Computed values

## Sc3Y2N5 in I4/mmm
PET-MAD-S 1.6 (machine-learned potential) results
cell volume (20 atoms): 255.4 Å³

## Hf4ZrAg5 in P4/mmm
HSE12s results
volume of the unit cell: 197.4 Å³
number of formula units Z: 1
volume per atom: 19.74 Å³

## Nb6Mo in C2/m
PET-OMAD-S (machine-learned potential) results
conventional cell volume (14 atoms): 240.7 Å³

## BaSc4Al5 in P4/mmm
DFT (r2SCAN) results
unit cell volume: 216.9 Å³
number of atoms in the cell: 10

## HgZn2Be7Te10 in P-4m2
r2SCAN+rVV10 results
volume of the conventional unit cell (Z = 1): 494.6 Å³

## CuAl2-type Ta2Ni in I4/mcm
DFT (PBE) results
unit cell volume (12 atoms): 188.8 Å³

## Zr2IrSi2 in Immm
DFT (PBEsol) results
unit cell volume: 164.2 Å³
number of formula units Z: 2

## Al2BiSbO8 in Cmmm
MACE-MPA-0 (machine-learned potential) results
cell volume: 267.1 Å³
number of formula units Z: 2